Crystal & Space group & Case & measured & Method & Remark & Result \\
\hline
ScCuNa2F7 & Pnma & absolute temperature 300 K & - & r2SCAN & - & median free path (heat carriers) 5.1 nm; median speed (heat carriers) 2.6 km/s; median lifetime (heat carriers) 1.8 ps \\
PtRb2I4Br2 & I4/mmm & - & - & r²SCAN+rVV10 & - & electrons per atom (filled shells, Br 4p) 5.4; band centre from the valence band top (filled shells, Br 4p) -2.28 eV \\
ScBN2 (11-20) & P3m1 & slab thickness = 4.6 Å & - & GW (G0W0@r²SCAN) & - & calculated smallest direct gap 2.920 eV \\
MnSrTeO6 (11-20) & P312 & slab thickness = 10.2 Å & - & HSE12 & - & net magnetic moment 0.33 μB per atom \\
SrB2H6 & R3m & - & - & r²SCAN+rVV10 & - & volume 10.2 Å³ per atom \\
strontium metavanadate & C2/m & O_i & - & DD-RSH-CAM & The perfect crystal gains by a distortion that a defect or a carrier set off in another calculation, so it is probably unstable at 0 K, and these numbers are for the undistorted form & transition level above valence band (+1/0) 2.52 eV; transition level below conduction band (+1/0) 2.78 eV; transition level above valence band (0/-2) 3.67 eV; transition level below conduction band (0/-2) 1.63 eV \\
Ti8Ir7Al15 & Imm2 & - & - & r2SCAN & - & bulk modulus 175 GPa \\
MnRu2Si & P4/mmm & - & - & r²SCAN+SOC & - & orbital moments (spins along c, Ru) 0.021 μB; orbital moments (spins along c, Mn) 0.027 μB \\
W4CaC4 (130) & I4/m & - & - & PBEsol & - & surface energy 2.31 J/m² \\
Au2AgIn2Sn & P-4m2 & Zn substituting for Au, 1 in 8 & - & PET-OMat-S (machine-learned potential) & - & substitution energy 0.56 eV \\
BeZnB & F-43m & - & - & PBEsol & - & volume 9.9 Å³ per atom \\
Bi2La3Sb & Immm & - & - & r²SCAN+rVV10 & - & colour CIELAB (L*) 68; colour CIELAB (a*) -1; colour CIELAB (b*) -1; colour CIELAB (C*) 1 \\
La4Pd2ThTe8 & Pm & - & - & HSE06 & - & calculated least direct gap 0.54 eV \\
PtC10N2H8Br2Cl2 & P-1 & - & - & r²SCAN+rVV10 shifted to the HSE06 gap & - & refractive index at 589 nm (nearly perpendicular to the bc plane) 1.72; refractive index at 589 nm (at 5° from b) 2.04; refractive index at 589 nm (at 11° from c) 2.17 \\
Cu2Sb-type dimanganese antimonide & - & - & saturation moment per atom 0.624 μB & PBE+D3 & - & net magnetic moment 0.46 μB per atom \\
δ-Ni2Al3 & P-3m1 & +0.75% shear deformation between [0001] and [11-20] & - & r2SCAN & - & density of states within about 0.2 eV of the Fermi level 0.234 states/eV per atom; energy relative to the unstrained cell 0.229 meV/atom; shear stress 0.740 GPa \\